Sc1 Zr2 (C2/m, monoclinic) / r2SCAN / volume of the conventional unit cell (12 atoms) 284.4 Å³
Be1 Ge1 P4 Sn1 Zn1 (I-4, tetragonal) / HSE06 / volume of the conventional unit cell 319.1 Å³ / number of formula units Z 2
Fe1 Pd1 Pt2 (P4/mmm, tetragonal) / N12 / volume of the conventional unit cell (4 atoms) 57.18 Å³
Ag2 Ge1 S3 (Cmc2₁, orthorhombic) / r2SCAN / volume of the conventional unit cell 537.1 Å³ / number of formula units Z 4